DFT results

Crystal & Symmetry & Theory & Result \\
\hline
C$_2$H$_4$Cl$_2$HgN$_4$ & P2$_1$/c, monoclinic & r²SCAN+rVV10 & average Bader volume of Hg 21.5 Å^3; average Bader volume of C 8.8 Å^3; average Bader volume of N 13.8 Å^3; average Bader volume of H 5.2 Å^3; average Bader volume of Cl 30.2 Å^3 \\
CaMg$_4$Au & Pmma, orthorhombic & DFT (r2SCAN) & average Bader volume of Ca 17.4 Å^3; average Bader volume of Mg 17.6 Å^3; average Bader volume of Au 56.9 Å^3 \\